V3Sb(100) [Pm-3n]/TbN(100) [Fm-3m] junction by r2SCAN+rVV10 (remark: this method failed a lab check: work of separation) → ideal work of separation (W_sep) 2.49 J/m²
CsGeSbCl6 (P312), on the lattice of CsGeSbBr6 by r2SCAN → wavenumber of the lowest-lying optical phonon at the Brillouin zone centre (negative if imaginary) -142.9 1/cm, mean clamped-ion dielectric constant 2.890, n_avg (long-wavelength limit, mean over directions) 1.700, Δn (ne − no) -0.252
Ba2In6Ga3 (No. 189) by r2SCAN → real part of the dielectric constant at a wavelength of 633 nm -2.3, imaginary permittivity ε″ at 633 nm 32
Zr(HPO3)2 (P-3m1) by r2SCAN+rVV10 → valence-band hole effective mass within the ab plane 1.5 m_e, mh* along c 9.2 m_e
LiAl2Ti2NbO10 (No. 38) by HSE06 → calculated min. direct gap 4.62 eV, calculated band gap including spin-orbit coupling 4.45 eV
C13H14FeO5 (No. 2), 57Fe Mössbauer spectroscopy by r2SCAN+rVV10 → chemical isomer shift of Fe relative to metallic α-iron -0.21 mm/s, quadrupole splitting (QS) at the Fe site -1.28 mm/s, principal component of the electric field gradient at the iron site -7.33 ×10²¹ V/m², asymmetry parameter η of the Fe EFG tensor 0.56
Co4Ti3Al (No. 229) by PBEsol → stiffness matrix element C44 87.65 GPa, maximum local spin moment 0.559 μB, Hill-averaged Poisson ratio 0.324, aggregate compressional wave velocity VP 6.435 km s⁻¹, isotropic aggregate VS 3.283 km s⁻¹, θD^el 473.9 K
Zr3Cu2In3 (No. 189) by r2SCAN → average Bader charge of Zr 1.28 e, average Bader charge of Cu -1.08 e, average Bader charge of In -0.56 e